Computed values

r2SCAN+rVV10 run on Rb2CoS2 (Ibam), at 300 K finished: a-axis lattice thermal conductivity = 1.3 W/m·K, κ_lat (b axis) = 0.84 W/m·K, κL,c = 2.3 W/m·K